| Formula | Space group | Case | Functional | Remark | Result |
|---|---|---|---|---|---|
| Mg3AgGa12 | P4/mmm | - | r²SCAN | - | mean net atomic charge of Mg from Bader analysis 1.58 e; mean net atomic charge of Ag from Bader analysis -0.17 e; mean net atomic charge of Ga from Bader analysis -0.38 e |
| Ba1 Pd1 Pt1 | Imma, orthorhombic | - | r²SCAN | - | bulk elastic modulus 98 GPa |
| Al1 Ga3 Zn2 | Cmmm, orthorhombic | - | r²SCAN | - | spectral width of the hyperbolic regime 0.00 eV; avg. Im ε_inter for λ from 800 to 2500 nm 33 |
| Sc5Mo2C7 | Cmmm | - | r²SCAN | - | E_form -0.56 eV atom⁻¹ |
| Eu1 Ga1 Ge1 | P6₃/mmc, hexagonal | - | r²SCAN | - | imaginary part of the interband dielectric function at 0.5 eV 28; imaginary part of the interband dielectric function at 0.75 eV 26; imaginary part of the interband dielectric function at 1 eV 21; imaginary part of the interband dielectric function at 1.25 eV 18; imaginary part of the interband dielectric function at 1.5 eV 15; imaginary part of the interband dielectric function at 2 eV 16 |
| Au1 Cu15 Rh4 | P4/mmm, tetragonal | - | r²SCAN | - | Fermi-level density of states 0.64 per eV per atom |
| Pd2 Zn3 Zr2 | C2/m, monoclinic | - | r²SCAN | - | average volume of zirconium atoms by Bader partitioning 15.1 Å³; average volume of palladium atoms by Bader partitioning 21.1 Å³; average volume of zinc atoms by Bader partitioning 15.0 Å³ |
| Cu2ZnSiSe2S2 | C2 | N on Se's site | DD-RSH-CAM | further charges may be stable | acceptor ionization energy (0/1-) 1.09 eV; charge-state transition level (0/1-) under the CBM 1.53 eV |
| K3P6N11 | P4132 | N vacancy, site 12d at 0.12 0.2 0.45 | HSE | further charges may be stable | charge-state transition level (2-/3-) referenced to the VBM 4.57 eV; charge-state transition level (2-/3-) under the CBM 0.82 eV |
| Ag2Au8In3 | C2/m | - | r²SCAN | - | CIELAB lightness L* 89; colour parameter a* 1; b* (CIELAB color) 7; C*ab 7 |
| stannite Ag₂ZnSnS₄ | - | +0.5% (110) biaxial strain | PET-OMAD-S (machine-learned potential) | - | energy difference ΔE with respect to the unstrained lattice 0.381 meV per atom; mean in-plane stress σ∥ (positive = tensile) 0.525 GPa |
| Co1 Ga5 O9 | C2/m, monoclinic | (100)-oriented surface, on: cation | r²SCAN | - | adsorption energy of H₂O at a cation site -1.14 eV; adsorption energy of NH₃ at a cation site -1.70 eV; adsorption energy difference (H₂O minus NH₃) at a metal or metalloid cation site 0.56 eV |